Computed values

1. KPbPu2Br8 (P2/m): r2SCAN+rVV10 conventional cell volume 435.6 Å³, number of atoms in the cell 12
2. MgHg2Te3 (Cmc21): MACE-MPA-0 (machine-learned potential) cell volume 869.9 Å³, number of atoms in the cell 24, volume per atom 36.25 Å³
3. rhombohedral antimony telluride (R-3m): r2SCAN+D3(BJ) volume of the unit cell (hexagonal axes) 490.2 Å³, number of atoms in the cell 15, volume per atom 32.68 Å³
4. TiPdNiGa (F-43m): r2SCAN conventional cell volume 220.1 Å³, number of formula units Z 4